Calculated properties

r²SCAN run on Mn2Co4GaSi (space group R-3m) finished: states at the Fermi level per eV per atom of its element (Mn 3d) = 0.49, states at the Fermi level per eV per atom of its element (Co 3d) = 0.42, states at the Fermi level per eV per atom of its element (Ga 4s) = 0.016, states at the Fermi level per eV per atom of its element (Ga 4p) = 0.13, states at the Fermi level per eV per atom of its element (Si 3p) = 0.14
HSE06+D3 run on Li2MoO3(TeO3) (space group P21/c) finished: energy of formation = -1.81 eV/atom
r²SCAN run on LaMnCuC (space group P4/nmm) finished: electrons per atom (filled shells, Cu 3d) = 9.7, band centre from the Fermi level (filled shells, Cu 3d) = -3.11 eV, electrons per atom (filled shells, C 2p) = 3.4, band centre from the Fermi level (filled shells, C 2p) = -3.52 eV
r2SCAN+rVV10 run on YInS3 (space group Ama2) finished: electron mass within layers = 0.43 m_e, electron density of states mass = 1.3 m_e, effective density of conduction states at 300 K = 3.9e+19 per cm³, distance to the next conduction band = 0.00 eV, hole mass = 1.2 m_e, hole mass within layers = 2.2 m_e
PET-OMat-S (machine-learned potential) run on ZrCoSi3 (space group Cmmm) finished: shear modulus (Hill average) = 87.58 GPa, Young's modulus (Hill average) = 218.7 GPa, Poisson's ratio (Hill average) = 0.248, longitudinal speed of sound in a polycrystal = 7.111 km/s, transverse speed of sound in a polycrystal = 4.115 km/s, elastic Debye temperature = 550.8 K
r²SCAN run on Zr2TiZn3 (space group P4/mmm) finished: nearest neighbours (Ti–Zn) = 2.71 Å, nearest neighbours (Zr–Zn) = 2.86 Å
r²SCAN run on Sr2LaIrO6 (space group C2/m) finished: electron density of states mass = 3.9 m_e, effective density of conduction states at 300 K = 1.9e+20 per cm³, distance to the next conduction band of its spin = 0.04 eV, hole mass = 2.9 m_e, hole density of states mass = 3.5 m_e, effective density of valence states at 300 K = 1.7e+20 per cm³
r²SCAN run on PdAs2 (space group Pnnm) finished: interband ε2 (0.5 eV) = 9.5, interband ε2 (0.75 eV) = 25, interband ε2 (1 eV) = 33, interband ε2 (1.25 eV) = 29, interband ε2 (1.5 eV) = 32, interband ε2 (2 eV) = 25
r2SCAN+rVV10 run on C20H16CoN6O10 (space group P-1) finished: distance to the next valence band of its spin = 0.13 eV, distance to the valence top of the other spin = 0.58 eV
MACE-MPA-0 (machine-learned potential) run on KNaLiAs (space group R3m) (remark: without LO-TO splitting) finished: top optical phonon = 293 cm-1
GGA-PBEsol run on Cd2ZnSSe2 (space group Imm2) (remark: doubtful) finished: static permittivity = 10.9
HSE run on MgZnMo2N4 (space group P-3m1), -2.4% uniaxial strain along [0001] finished: calculated smallest direct gap = 2.477 eV